r2SCAN+DMFT at 600 K, paramagnetic run on Ti3TaN2 (#63) finished: DMFT mass enhancement = 1.12, DMFT-calculated electronic heat capacity coefficient per f.u. = 5.9 mJ/(mol K²), instantaneous local moment (DFT+DMFT) = 1.529 Bohr magnetons, long-time local moment from DMFT = 0.06 Bohr magnetons, gap in the paramagnetic DMFT spectral function = 0.0 eV